| Compound | Space group | Method | Cell volume [Å³] | Number of formula units Z |
|---|---|---|---|---|
| C₁₆H₁₀ClN₃O₂Zn | P2₁/m | r2SCAN+rVV10 | 654.7 | 2 |